SrSO (Imm2); HSE06; volume of the unit cell 127.2 Å³; number of formula units Z 2
PbSnTe₂ (P2/m); r²SCAN; volume of the unit cell (Z = 1) 134.7 Å³; volume per atom 33.67 Å³
Sn₄Se₇S (P1); PET-MAD-S 1.6 (machine-learned potential); volume of the unit cell 373.9 Å³; number of atoms in the cell 12
Cs2SrCaBi2 (Pccm); r2SCAN+rVV10; volume of the unit cell 561.2 Å³; number of formula units Z 2
SnNbSe₂Te₂ (P3m1); PBE+D3(BJ); volume of the unit cell 153.1 Å³; number of formula units Z 1
CaYRh₄Sn₂ (P6̄m2); PBEsol; volume of the unit cell (Z = 1) 153.5 Å³; volume per atom 19.18 Å³
silicon oxide phosphate (Si₅O(PO₄)₆) (R3̄); r2SCAN+rVV10; volume of the unit cell (hexagonal axes) 1281 Å³; number of formula units Z 3
LiPtAuIn₄ (P4/mmm); r²SCAN; volume of the unit cell (Z = 1) 140.3 Å³
In₈Se (I4/mmm); HSE06+D3; volume of the unit cell (Z = 2) 443.3 Å³
YCo₂Ga₂ (I4/mmm); MACE-MPA-0 (machine-learned potential); volume of the unit cell 163.9 Å³; number of formula units Z 2
SrPd₂Al (P6₃/mmc); SevenNet-l3i5 (machine-learned potential); volume of the unit cell (8 atoms) 177.7 Å³
Si₂SO₃ (C2); WC; volume of the unit cell (Z = 2) 191.9 Å³; volume per atom 15.99 Å³
ZrHfS3Te (P3m1); LDA; volume of the unit cell (6 atoms) 138.7 Å³
Cs₃MnO₄ (I4̄2m); PBEsol; volume of the unit cell (16 atoms) 371.0 Å³
Sc3Pt2 (P-3m1); MS-B86bl; volume of the unit cell 102.7 Å³; number of atoms in the cell 5
Ta₅VSn₆ (C2/m); PET-MAD-S 1.6 (machine-learned potential); volume of the unit cell (24 atoms) 539.9 Å³; volume per atom 22.50 Å³